With DFT (r2SCAN), we obtain for Hf2RuGa3 [#194] (remark: metallic, and in good metals electrons carry most of the heat) a bulk over shear modulus of 1.77, a longitudinal sound speed of 4.99 km/s, a transverse sound speed of 2.83 km/s, a mean sound speed of 3.15 km/s, a Debye temperature of 370 K and a minimum lattice thermal conductivity of 0.92 W/(m K).

Calculations on barium manganese niobate [#164] with r²SCAN+U yield a bulk over shear modulus of 1.84, a longitudinal sound speed of 6.26 km/s, a transverse sound speed of 3.51 km/s, a mean sound speed of 3.91 km/s, a Debye temperature of 482 K and a minimum lattice thermal conductivity of 1.3 W/(m K).

With r²SCAN+rVV10, we obtain for MgRu2O8 [#1] a bulk over shear modulus of 2.32, a longitudinal sound speed of 2.70 km/s, a transverse sound speed of 1.41 km/s, a mean sound speed of 1.58 km/s, a Debye temperature of 186 K and a minimum lattice thermal conductivity of 0.48 W/(m K).

With DFT (r2SCAN), we obtain for Zr4PdGe [#124] (remark: metallic, and in good metals electrons carry most of the heat) a bulk over shear modulus of 2.55, a longitudinal sound speed of 5.10 km/s, a transverse sound speed of 2.59 km/s, a mean sound speed of 2.90 km/s, a Debye temperature of 317 K and a minimum lattice thermal conductivity of 0.77 W/(m K).

Calculations on monoclinic indium tantalate with DFT (r2SCAN) yield a bulk over shear modulus of 2.50, a longitudinal sound speed of 5.95 km/s, a transverse sound speed of 3.04 km/s, a mean sound speed of 3.41 km/s, a Debye temperature of 442 K and a minimum lattice thermal conductivity of 1.3 W/(m K).

Calculations on WFe5Si4 [#123] with DFT (r2SCAN) (remark: metallic, and in good metals electrons carry most of the heat) yield a bulk over shear modulus of 1.61, a longitudinal sound speed of 7.06 km/s, a transverse sound speed of 4.12 km/s, a mean sound speed of 4.57 km/s, a Debye temperature of 616 K and a minimum lattice thermal conductivity of 1.7 W/(m K).

With DFT (r2SCAN), we obtain for TaNb6Ge [#166] (remark: metallic, and in good metals electrons carry most of the heat) a bulk over shear modulus of 3.98, a longitudinal sound speed of 5.01 km/s, a transverse sound speed of 2.17 km/s, a mean sound speed of 2.45 km/s, a Debye temperature of 281 K and a minimum lattice thermal conductivity of 0.77 W/(m K).

Calculations on ZrCo4Ge2 [#136] with DFT (r2SCAN) (remark: metallic, and in good metals electrons carry most of the heat) yield a bulk over shear modulus of 2.88, a longitudinal sound speed of 5.49 km/s, a transverse sound speed of 2.67 km/s, a mean sound speed of 3.00 km/s, a Debye temperature of 377 K and a minimum lattice thermal conductivity of 1.1 W/(m K).

With DFT (r2SCAN), we obtain for Y2AuSn [#38] (remark: metallic, and in good metals electrons carry most of the heat) a bulk over shear modulus of 1.85, a longitudinal sound speed of 4.14 km/s, a transverse sound speed of 2.32 km/s, a mean sound speed of 2.58 km/s, a Debye temperature of 259 K and a minimum lattice thermal conductivity of 0.56 W/(m K).

With DFT (r2SCAN), we obtain for GdCuW2O8 [P-1] a bulk over shear modulus of 2.62, a longitudinal sound speed of 4.77 km/s, a transverse sound speed of 2.40 km/s, a mean sound speed of 2.69 km/s, a Debye temperature of 345 K and a minimum lattice thermal conductivity of 0.99 W/(m K).

Calculations on Pd8Ga [#139] with DFT (r2SCAN) (remark: metallic, and in good metals electrons carry most of the heat) yield a bulk over shear modulus of 4.21, a longitudinal sound speed of 4.58 km/s, a transverse sound speed of 1.94 km/s, a mean sound speed of 2.20 km/s, a Debye temperature of 267 K and a minimum lattice thermal conductivity of 0.78 W/(m K).

With DFT (r2SCAN), we obtain for Ni7AlAs2 [#139] (remark: metallic, and in good metals electrons carry most of the heat) a bulk over shear modulus of 2.53, a longitudinal sound speed of 5.90 km/s, a transverse sound speed of 3.00 km/s, a mean sound speed of 3.36 km/s, a Debye temperature of 434 K and a minimum lattice thermal conductivity of 1.2 W/(m K).

Calculations on Li5AlS4 [#11] with DFT (r2SCAN) yield a bulk over shear modulus of 2.04, a longitudinal sound speed of 5.65 km/s, a transverse sound speed of 3.08 km/s, a mean sound speed of 3.43 km/s, a Debye temperature of 400 K and a minimum lattice thermal conductivity of 1.0 W/(m K).

With DFT (r2SCAN), we obtain for Hf2MoB6 [#191] (remark: metallic, and in good metals electrons carry most of the heat) a bulk over shear modulus of 1.25, a longitudinal sound speed of 7.45 km/s, a transverse sound speed of 4.64 km/s, a mean sound speed of 5.11 km/s, a Debye temperature of 718 K and a minimum lattice thermal conductivity of 2.1 W/(m K).

With DFT (r2SCAN), we obtain for Zr2Ir2Zn [#71] (remark: metallic, and in good metals electrons carry most of the heat) a bulk over shear modulus of 4.37, a longitudinal sound speed of 4.48 km/s, a transverse sound speed of 1.88 km/s, a mean sound speed of 2.12 km/s, a Debye temperature of 242 K and a minimum lattice thermal conductivity of 0.67 W/(m K).

With DFT (r2SCAN), we obtain for Ta7Al6 [#166] (remark: metallic, and in good metals electrons carry most of the heat) a bulk over shear modulus of 1.80, a longitudinal sound speed of 5.28 km/s, a transverse sound speed of 2.99 km/s, a mean sound speed of 3.32 km/s, a Debye temperature of 388 K and a minimum lattice thermal conductivity of 0.97 W/(m K).